r2SCAN+rVV10 predicts that LuIrSn (P-62m) has a total magnetic moment per formula unit of 0.00 μB.
vdW-DF2 predicts that Mn2ZnS3 (C2/c) (remark: not the ground state) has a total magnetic moment of 8.98 μB/formula unit.
PBE gives LiBeSi (P4/nmm) a total spin moment per formula unit of 0.00 μB.
PBE+U predicts that KMnSb (P4/nmm) has a magnetic moment of 0.00 μB/formula unit.
r2SCAN predicts that HfFe3Si2 (C2/m) has a total spin moment of 0.00 μB per formula unit.
r2SCAN+U gives RbFeMoF6 (I-4m2) a magnetic moment of 0.00 μB/formula unit.
PBE predicts that K2MgZrS4 (P2/m) has a net moment of 0.00 μB per formula unit.
PBE predicts that full-Heusler Ru2NbGa has a magnetic moment of 0.00 μB/formula unit.
r2SCAN+SOC predicts that MnFeS2 (P-4m2) has a net magnetic moment per formula unit of 7.20 μB.
r2SCAN predicts that VSn2I6 (C2/m) has a magnetic moment of 3.00 μB per formula unit.
PBE predicts that FePt2Ni (Pmmm) has a net magnetic moment per formula unit of 4.22 μB.
HSE06+D3 gives BaSb2F12 (P-1) a magnetic moment per formula unit of 0.00 μB.
vdW-DF-cx predicts that RhCo7 (Fmmm) (remark: another spin order may be lower) has a total spin moment per formula unit of 12.14 μB.
HSE06 predicts that Cs2MoOBr5 (I4mm) (remark: another spin order may be lower) has a total magnetic moment of 1.00 μB per formula unit.
r2SCAN gives Ca3RuO (Pm-3m) a net moment of 0.37 μB/formula unit.
r2SCAN+rVV10 predicts that Ni3PdSb3 (P21/m) has a magnetic moment of 0.00 μB per formula unit.
r2SCAN gives CrNi14Al (P4/mmm) a total magnetic moment per formula unit of 5.20 μB.
r2SCAN+rVV10 gives NaLuHf2O6 (Pmn21) a magnetic moment per formula unit of 0.00 μB.
r2SCAN gives Zn3SnMo4O16 (Cm) a total magnetic moment of 0.00 μB/formula unit.
SOGGA11 gives HMnOI (Cmc21) a magnetic moment per formula unit of 0.00 μB.
r2SCAN predicts that V5Mn2Zn3 (Pmm2) has a magnetic moment of 0.74 μB per formula unit.
r2SCAN+U predicts that Rb4Cu2HgO4 (C2/m) has a net moment per formula unit of 0.00 μB.
HSE06 gives CaY15NiIn15O48 (P1) a total magnetic moment of 0.00 μB/formula unit.
r2SCAN predicts that Y2BiO2 (I4/mmm) has a magnetic moment of 0.00 μB/formula unit.